Simulation summary

1. La3RhPd2 (Cmmm): DFT (r2SCAN) mean Bader charge on lanthanum atoms 1.37 e, mean Bader charge on rhodium atoms -1.49 e, mean Bader charge on palladium atoms -1.31 e
2. YGa3N4 (No. 8): hybrid DFT (HSE06) average volume per atom 13.0 Å^3/atom